DFT results

r²SCAN+rVV10 run on ZrInSb (space group #129) finished: shear modulus = 38.4 GPa, Young's modulus = 95.0 GPa, Poisson ratio = 0.24, density = 7.43 g/cm³, hydrostatic bulk modulus = 59.5 GPa, universal anisotropy index = 1.7
r²SCAN+rVV10 run on P3N3Cl3F3 (space group #36) finished: shear modulus = 7.2 GPa, Young's modulus = 17.8 GPa, Poisson ratio = 0.24, density = 2.31 g/cm³, hydrostatic bulk modulus = 11.3 GPa, universal anisotropy index = 0.79
DFT-r2SCAN run on NdNi4B (space group #191) finished: shear modulus = 77.9 GPa, Young's modulus = 202 GPa, Poisson ratio = 0.30, density = 8.55 g/cm³, hydrostatic bulk modulus = 164 GPa, universal anisotropy index = 0.06
DFT-r2SCAN run on Mg2TiSn (space group P4/mmm) finished: shear modulus = 52.1 GPa, Young's modulus = 124 GPa, Poisson ratio = 0.19, density = 4.45 g/cm³, hydrostatic bulk modulus = 67.2 GPa, universal anisotropy index = 0.31
r²SCAN+rVV10 run on Th3Sc3Hf4Pt7Au3Pb7Sn3 (space group #160) finished: shear modulus = 52 GPa, Young's modulus = 135 GPa
DFT-r2SCAN run on HgW2SeS3 (space group #10) finished: shear modulus = 23 GPa, Young's modulus = 59 GPa
DFT-r2SCAN run on Ba2CeO4 (space group P-62m) finished: shear modulus = 41 GPa, Young's modulus = 106 GPa
DFT-r2SCAN run on Ni2RuZn (space group #123) finished: shear modulus = 96.0 GPa, Young's modulus = 249 GPa, Poisson ratio = 0.30, density = 9.93 g/cm³, hydrostatic bulk modulus = 206 GPa, universal anisotropy index = 1.1
DFT-r2SCAN run on KP (potassium monophosphide) (space group #19) finished: shear modulus = 11 GPa, Young's modulus = 28 GPa
DFT-r2SCAN run on ordered IrGe0.5Si0.5 (space group #31) finished: shear modulus = 73 GPa, Young's modulus = 195 GPa
DFT-r2SCAN run on Ca2Pt5Ga4 (space group #69) finished: shear modulus = 52.9 GPa, Young's modulus = 138 GPa, Poisson ratio = 0.31, density = 10.7 g/cm³, hydrostatic bulk modulus = 117 GPa, universal anisotropy index = 0.32
DFT-r2SCAN run on Ca2LaAg3 (space group P4/mmm) finished: shear modulus = 16.5 GPa, Young's modulus = 43.9 GPa, Poisson ratio = 0.33, density = 5.79 g/cm³, hydrostatic bulk modulus = 42.5 GPa, universal anisotropy index = 0.43
r²SCAN+rVV10 run on ordered CdTe0.75S0.25 (space group #25) finished: shear modulus = 14.1 GPa, Young's modulus = 38.4 GPa, Poisson ratio = 0.36, density = 5.62 g/cm³, hydrostatic bulk modulus = 46.4 GPa, universal anisotropy index = 1.1
DFT-r2SCAN run on LaPt2GeSb (space group #11) finished: shear modulus = 34.6 GPa, Young's modulus = 95.1 GPa, Poisson ratio = 0.37, density = 11.4 g/cm³, hydrostatic bulk modulus = 126 GPa, universal anisotropy index = 2.0
DFT-r2SCAN run on Nd2Pd2Pb (space group P4/mbm) finished: shear modulus = 30 GPa, Young's modulus = 81 GPa
DFT-r2SCAN run on Ta4MoC4 (space group #87) finished: shear modulus = 195 GPa, Young's modulus = 479 GPa, Poisson ratio = 0.23, density = 13.5 g/cm³, hydrostatic bulk modulus = 292 GPa, universal anisotropy index = 0.26